DFT results

## ClEuO in P4/nmm
r²SCAN+rVV10 results
unit cell volume (Z = 2): 157.0 Å³